DFT results

AlAuS$_{2}$ (space group I$\bar{4}$2d) by vdW-DF-cx -> average volume per atom 21 Å³ per atom